Simulation summary

compound & symmetry & case & theory & result & experiment \\
\hline
CuRbF₄ & No. 189 & - & r²SCAN & density 4.11 g cm⁻³; formation energy ΔEcp relative to the most competing phases -16 meV atom⁻¹; cohesive energy 3.56 eV/atom & - \\
Bi₃TlPt₂ & No. 6 & - & r²SCAN & density 12.68 g cm⁻³; formation energy ΔEcp relative to the most competing phases 29 meV atom⁻¹; cohesive energy 3.59 eV/atom; density of states at the Fermi level 0.50 per eV per atom & - \\
Rb2HfF6 & Fm-3m & - & r2SCAN+U & density 4.52 g cm⁻³; formation energy ΔEcp relative to the most competing phases 51 meV atom⁻¹ & - \\
glaserite-type V₂ScK₃O₈ & - & - & PBEsol & density 3.08 g cm⁻³ & - \\
SnZrTe & No. 129 & - & r2SCAN+rVV10 & density 7.71 g cm⁻³; formation energy ΔEcp relative to the most competing phases -51 meV atom⁻¹; cohesive energy 4.81 eV/atom; density of states at the Fermi level 0.22 per eV per atom & density 7.826 g/cm³ (tetragonal, calculated from X-ray cell) \\
BaAl2Si2O8 & P-3 & - & r²SCAN & density 3.28 g cm⁻³; formation energy ΔEcp relative to the most competing phases -47 meV atom⁻¹; cohesive energy 6.45 eV/atom & BaAl2Si2O8 (celsian, C2/c): density 3.34 g/cm³ \\
V₂BeO₆ & No. 139 & - & r2SCAN+U & density 1.68 g cm⁻³; formation energy ΔEcp relative to the most competing phases 7 meV atom⁻¹ & - \\
VTiNaO₅ & No. 31 & - & r2SCAN+rVV10 & density 3.49 g cm⁻³; formation energy ΔEcp relative to the most competing phases 61 meV atom⁻¹; cohesive energy 5.93 eV/atom & - \\
SrCaAu2 & Fm-3m & - & r²SCAN & density 8.47 g cm⁻³; formation energy ΔEcp relative to the most competing phases 71 meV atom⁻¹; cohesive energy 3.45 eV/atom; density of states at the Fermi level 0.64 per eV per atom & - \\
Tl₂Rh & No. 140 & - & r²SCAN & density 13.13 g cm⁻³; formation energy ΔEcp relative to the most competing phases -22 meV atom⁻¹; cohesive energy 3.23 eV/atom; density of states at the Fermi level 0.51 per eV per atom & - \\
Tl2PbTe2 & R-3m & - & r2SCAN+rVV10 & density 8.23 g cm⁻³; formation energy ΔEcp relative to the most competing phases 36 meV atom⁻¹; cohesive energy 2.94 eV/atom & - \\
AlInP₂ & No. 122 & - & r²SCAN & density 3.69 g cm⁻³; formation energy ΔEcp relative to the most competing phases 0 meV atom⁻¹; cohesive energy 3.75 eV/atom & - \\
BaCs₃HTe₂ & No. 107 & - & r²SCAN & density 4.46 g cm⁻³; formation energy ΔEcp relative to the most competing phases 71 meV atom⁻¹; cohesive energy 2.73 eV/atom & - \\
RuNaP & No. 129 & spin-unpolarized & r²SCAN & density 4.87 g cm⁻³; cohesive energy 4.27 eV/atom; density of states at the Fermi level 0.21 per eV per atom & - \\
YScCl6 & R3 & - & r2SCAN+rVV10 & density 2.60 g cm⁻³; formation energy ΔEcp relative to the most competing phases 12 meV atom⁻¹; cohesive energy 4.64 eV/atom & - \\
PbAu₂Mg & No. 194 & - & r²SCAN & density 12.05 g cm⁻³; formation energy ΔEcp relative to the most competing phases 96 meV atom⁻¹; cohesive energy 3.11 eV/atom; density of states at the Fermi level 0.31 per eV per atom & - \\
SnPtLa & No. 194 & - & PBE & density 10.04 g cm⁻³; formation energy ΔEcp relative to the most competing phases 92 meV atom⁻¹; cohesive energy 5.29 eV/atom; density of states at the Fermi level 0.61 per eV per atom & - \\
CoCrO2(OH)2 & Pmc21 & - & r2SCAN+U+rVV10 & density 4.41 g cm⁻³; formation energy ΔEcp relative to the most competing phases 35 meV atom⁻¹ & - \\
Sc2In2Zr3N4 & R-3m & no spin & r²SCAN & density 6.57 g cm⁻³; cohesive energy 6.01 eV/atom; density of states at the Fermi level 0.456 per eV per atom & - \\
Ti₂LiCl₆ & No. 5 & - & r2SCAN+U+rVV10 & density 2.65 g cm⁻³ & - \\
Bi₂GaBa₅ & No. 140 & - & r²SCAN & density 5.66 g cm⁻³; formation energy ΔEcp relative to the most competing phases 30 meV atom⁻¹; cohesive energy 3.06 eV/atom; density of states at the Fermi level 0.11 per eV per atom & - \\
vacancy-ordered double perovskite Cs2PdBr6 & Fm-3m & - & r2SCAN+rVV10 & density 4.80 g cm⁻³; cohesive energy 2.85 eV/atom & - \\
C15 Rh₂La & - & - & r²SCAN & density 10.22 g cm⁻³; formation energy ΔEcp relative to the most competing phases -92 meV atom⁻¹; cohesive energy 5.67 eV/atom; density of states at the Fermi level 0.41 per eV per atom & - \\
HgAu₃Sr₂ & No. 8 & - & r²SCAN & density 10.48 g cm⁻³; formation energy ΔEcp relative to the most competing phases 4 meV atom⁻¹; density of states at the Fermi level 0.42 per eV per atom & - \\